Simulation summary

* Mn$_{5}$Ge$_{3}$ (space group P6$_{3}$/mcm): r2SCAN+rVV10 unit cell volume 220.6 Å³, number of formula units Z 2
* RbAu$_{3}$Se$_{2}$ (space group P-3m1): SCAN unit cell volume 173.3 Å³, number of atoms in the cell 6
* In2SeS2 (space group P61): HSE unit cell volume 850.2 Å³, number of atoms in the cell 30, volume per atom 28.34 Å³
* Na5Li3S4 (space group Pm): MACE-MPA-0+D3(BJ) (machine-learned potential) unit cell volume 217.1 Å³, number of atoms in the cell 12
* Fe2CoPd (space group Pmmm): SevenNet-0 (machine-learned potential) (remark: doubtful: it relaxed to a cell whose proportions differ from the given one's by over 8%) unit cell volume (Z = 1) 50.17 Å³, volume per atom 12.54 Å³
* TiV$_{3}$C$_{2}$N$_{2}$ (space group P-6m2): PET-OMat-S (machine-learned potential) unit cell volume 74.06 Å³, number of atoms in the cell 8
* NaZnAsO$_{4}$ (sodium zinc arsenate) (space group I-4): GGA-PBEsol unit cell volume 201.1 Å³, number of atoms in the cell 14
* BaIn$_{2}$SiGe (space group I4mm): GGA-PBEsol unit cell volume (10 atoms) 253.3 Å³